{"compound": "Hf3C2Sb", "space_group": "P6_3/mmc", "method": "r2SCAN", "states at Fermi level with spin-orbit coupling [per eV per atom]": 0.34}
{"compound": "GeSe2O6", "space_group": "P2_1/c", "method": "r2SCAN", "highest polar longitudinal frequency [cm-1]": 850}
{"compound": "Hg4Se3Te", "space_group": "R-3m", "method": "HISS", "volume [Å³/atom]": 24.3}
{"compound": "Pu2CsF7", "space_group": "Cmmm", "method": "r2SCAN", "electron density of states mass [m_e]": 26, "effective density of conduction states at 300 K [per cm³]": 3.3e+21, "distance to the next conduction band of its spin [eV]": 0.14, "distance to the next valence band of its spin [eV]": 0.01}